r2SCAN gives Pt3Ni2Au (P4/mmm) (remark: doubtful) a unit cell volume (6 atoms) of 85.36 Å³ and a volume per atom of 14.23 Å³.
r2SCAN+rVV10 predicts that Cs12NbIn6As9 (P-1) has a unit cell volume of 2036 Å³ and a number of formula units Z of 2.
LDA predicts that AuCaPtSr (F-43m) has a unit cell volume of 359.1 Å³ and a number of formula units Z of 4.
HSE06 predicts that AlNiPtTi (F-43m) has a unit cell volume (Z = 4) of 221.6 Å³.